Formula; Symmetry; Method; Remark; Result
TaPO; P21/c; r2SCAN meta-GGA; -; volume of the conventional unit cell (Z = 4) 172.3 Å³
cesium vanadium trioxide; #57; r2SCAN0; -; "volume of the unit cell 384.6 Å³; number of formula units Z 4"
F6FrPt; #166; HSE03; doubtful: the cell isn't fully relaxed; "cell volume V (hexagonal axes) 491.5 Å³; number of atoms in the cell 24"
RbTlMgI4; P21/m; r2SCAN+rVV10; -; unit cell volume (14 atoms) 593.3 Å³